Computed values

[EAM (force field)] Co4PtPd4 intermetallic (I4/mmm, no. 139): volume of the conventional unit cell = 238.7 Å³, number of atoms in the cell = 18
[LDA] lanthanum aluminum oxide (LaAlO3) (P-6m2, no. 187): cell volume V = 80.26 Å³, number of formula units Z = 1
[MACE-MPA-0 (machine-learned potential)] tantalum titanium carbide (TaTiC2) (P4/mmm, no. 123): unit-cell volume = 42.69 Å³, number of formula units Z = 1
[MACE-MPA-0 (machine-learned potential)] SrLaIr intermetallic (Cmcm, no. 63): unit cell volume = 402.5 Å³, number of formula units Z = 4, volume per atom = 33.54 Å³
[rev-vdW-DF2] Ge2Sc2Te5 (P3m1, no. 156): unit cell volume (Z = 2) = 515.7 Å³
[r²SCAN] Cd6STeSe4 (C2/m, no. 12): conventional cell volume = 563.0 Å³, number of formula units Z = 2
[r2SCAN+rVV10] Bi2IBr (C2/m, no. 12): unit cell volume = 584.8 Å³, number of atoms in the cell = 16
[SevenNet-0 (machine-learned potential)] Fe3Pt4Ni2 (C2/m): volume of the unit cell = 239.9 Å³, number of formula units Z = 2
[optPBE-vdW] cadmium mercury zinc selenide (Cd3HgZn2Se6) (Cm, no. 8): volume of the unit cell = 674.1 Å³, number of formula units Z = 2
[r²SCAN] PtAu2Zn intermetallic (I-4m2, no. 119): cell volume = 127.7 Å³, number of atoms in the cell = 8
[LDA] KNCO (R3m, no. 160): conventional cell volume (hexagonal axes) = 215.7 Å³, number of atoms in the cell = 12, volume per atom = 17.97 Å³
[PBEsol] B2 NiAl (Pm-3m): volume of the unit cell = 23.55 Å³, number of atoms in the cell = 2